Simulation summary

Al₃As₂Sb [I4̄m2, #119] was studied in DFT (LDA), where its me* equals 0.12 m0.